DFT results

1. Bi2Se2S in R3m, electrons: r2SCAN + spin-orbit coupling (remark: The undoped crystal's own electrons and holes change the coefficient by 10 μV/K or more up to 10¹⁹ per cm³ at 600 K and up to 10¹⁹ at 900 K, and the second set's often at heavier doping and lower temperature too. Those values hang on the gap, and on giving electrons and holes the same relaxation time. r2SCAN usually makes a gap too narrow. HSE06 gives these bands a gap of 0.38 eV) S (600 K, doping 1e+18 cm⁻³) -150 uV/K, S (600 K, doping 1e+19 cm⁻³) -202 uV/K, S (600 K, doping 1e+20 cm⁻³) -90 uV/K
2. Cm2TeI2 in R-3m, #166: r2SCAN+rVV10 mean net atomic charge of curium from Bader analysis 1.42 e, mean Bader charge on tellurium atoms -1.49 e, mean Bader charge on iodine atoms -0.68 e
3. BaMg(CO3)2 in R-3c, Ba vacancy, in the growth that favours it most: r2SCAN with HSE06 band edges (remark: further charges may be stable) defect formation enthalpy with the Fermi energy at midgap -0.22 eV
4. Ir1 Pt2 Rh1 in R3m, #160: r²SCAN mean imaginary part of the interband dielectric function from 800 to 2500 nm 88
5. Al1 N1, +0.75% shear strain between [0001] and [1-100]: PET-OMat-S+D3(BJ) (machine-learned potential) Tr(κ_L)/3 at 300 K 312.4 W/(m·K), lattice contribution to the thermal conductivity normal to the c axis at 300 K 318.6 W/(m·K), lattice thermal conductivity in the c direction at 300 K 300.1 W/(m·K), direction-averaged lattice contribution to the thermal conductivity at 300 K with every element isotopically pure 312.8 W/(m·K) [experiment: unstrained Al1 N1 (P63mc): thermal conductivity 170 W/(m K) (packaging ceramic), thermal conductivity 180 W/(m K) (ceramic, sintered); unstrained Al1 N1 (wurtzite, P63mc): thermal conductivity 180 W/(m K) (ceramic)]
6. Cu1 F1 Se1 Sn1 in P4/nmm, #129, p-type transport: r2SCAN + spin-orbit coupling (remark: The undoped crystal's own electrons and holes change the coefficient by 10 μV/K or more up to 10¹⁸ per cm³ at 600 K and up to 10¹⁹ at 900 K, and the second set's often at heavier doping and lower temperature too. Those values, of which some even have their sign reversed, hang on the gap, and on giving electrons and holes the same relaxation time. r2SCAN usually makes a gap too narrow. HSE06 gives these bands a gap of 1.23 eV) S (900 K, doping 1e+18 cm⁻³) -72 uV/K, S (900 K, doping 1e+19 cm⁻³) 418 uV/K, S (900 K, doping 1e+20 cm⁻³) 352 uV/K, S (900 K, doping 1e+21 cm⁻³) 157 uV/K
7. PdNi2Al3 in P4/mmm: GGA-PBEsol density of electronic states g(E) within roughly 0.2 eV on either side of the Fermi level 0.393 states/eV per atom
8. Cu1 O4 Os1 in P2/c, #13: r²SCAN V/N 10.5 A^3/atom
9. Co1 Ga1 Mn1 Nb1 in I-4m2, #119: r²SCAN single-crystal elastic constant C11 272 GPa, single-crystal elastic constant C12 51.2 GPa, single-crystal elastic constant C13 109 GPa, single-crystal elastic constant C33 239 GPa, single-crystal elastic constant C44 100 GPa, single-crystal elastic constant C66 35.6 GPa
10. As2 Cd1 Fr2 Zn1 in P-6m2, #187, 2 + 2 superlattice: GGA-PBEsol theoretical bandgap 0.00 eV
11. Cs2 F2 I4 Ti1 in C2/m, #12: r2SCAN+rVV10 shifted to the HSE06 gap index of refraction at 53° to the a-axis for a wavelength of 589 nm 1.89, refractive index (589 nm, 37° from c) 2.46, refractive index at 589 nm for light polarized along b 3.00
12. Al5 As3 In2 Sb4 in R3m, #160, at 3 GPa: HSE theoretical smallest valence-to-conduction band gap at the same k-point 1.254 eV